{"compound": "MgCdZn₂O₄", "space_group": "Cm", "method": "PBE+D3(BJ)", "remark": "doubtful: it includes the strain energy of another functional's geometry", "formation energy per atom [eV/atom]": -1.61}
{"compound": "Ba₂ZnCl₆", "space_group": "P-3", "method": "r²SCAN+rVV10", "formation energy per atom [eV/atom]": -2.47}
{"compound": "NiPtAl₃", "space_group": "P-3m1", "method": "r2SCAN", "formation energy per atom [eV/atom]": -0.86}
{"compound": "α-germanium selenide", "lab value": "formation enthalpy -50.3 kJ/mol (298.15 K, fluorine combustion calorimetry)", "method": "r²SCAN+rVV10", "formation energy per atom [eV/atom]": -0.21}